Zn2AlO2N [Cmc21], (010) surface, ending in AlN over Zn2O2; r2SCAN; height of occupied surface states above the valence-band maximum (VBM): 0.60 eV; isotropic surface stress f (tensile positive): -1.5 N/m
SrZrF6 [Cmme], (111) surface, ending in F over F and ZrF; r2SCAN; height of occupied surface states above the valence-band maximum (VBM): 0.29 eV; isotropic surface stress f (tensile positive): 1.2 N/m
(011̄2)-oriented C₃In₂N₆ surface [R3̄c, no. 167], terminated by N over C; r2SCAN; height of occupied surface states above the valence-band maximum (VBM): 0.10 eV; isotropic surface stress f (tensile positive): 0.4 N/m
(010)-oriented CoO₈P₂Sr₂ surface [P2₁/c, no. 14], terminated by Sr over O; r2SCAN+U; height of occupied surface states above the valence-band maximum (VBM): 0.17 eV; isotropic surface stress f (tensile positive): 0.4 N/m
beta-TaON [P21/c], (001) surface, ending in N over O; r2SCAN; height of occupied surface states above the valence-band maximum (VBM): 0.14 eV; isotropic surface stress f (tensile positive): 3.5 N/m
(010)-oriented AlGa₂N₃ surface [Imm2, no. 44], terminated by GaN over AlN; r2SCAN; height of occupied surface states above the valence-band maximum (VBM): 0.19 eV; lowest empty surface level below the bottom of the conduction band: 0.16 eV; isotropic surface stress f (tensile positive): -0.7 N/m
(011)-oriented rubidium arsenate surface [Pnma, no. 62], terminated by Rb over RbO; r2SCAN; height of occupied surface states above the valence-band maximum (VBM): 0.16 eV; isotropic surface stress f (tensile positive): 0.3 N/m
tetragonal spinel LiZnNbO4 [P4322], (100) surface, ending in half a plane of Li over 2 O; r2SCAN; height of occupied surface states above the valence-band maximum (VBM): 0.12 eV; isotropic surface stress f (tensile positive): 0.2 N/m
(112)-oriented Ga₂O₁₄P₄Sr surface [P1̄, no. 2], terminated by half a plane of O over O; r2SCAN; height of occupied surface states above the valence-band maximum (VBM): 0.23 eV; lowest empty surface level below the bottom of the conduction band: 0.64 eV; isotropic surface stress f (tensile positive): 2.3 N/m
MgTi2O4 [I41/a], (110) surface, ending in half a plane of Mg over O; r2SCAN+U; height of occupied surface states above the valence-band maximum (VBM): 0.27 eV; isotropic surface stress f (tensile positive): 0.6 N/m
(100)-oriented B-tantalum pentoxide surface, terminated by O over Ta; r2SCAN; height of occupied surface states above the valence-band maximum (VBM): 1.64 eV; isotropic surface stress f (tensile positive): 0.6 N/m
(102̄)-oriented sodium disilicate surface [P2₁/c, no. 14], terminated by Na over 2 O; r2SCAN; height of occupied surface states above the valence-band maximum (VBM): 0.53 eV; lowest empty surface level below the bottom of the conduction band: 0.24 eV; isotropic surface stress f (tensile positive): 0.3 N/m